Simulation summary

Cs₂CaSnH₆ in No. 38 | r²SCAN | density 3.57 g/cm³ | cohesive energy of the solid 2.35 eV per atom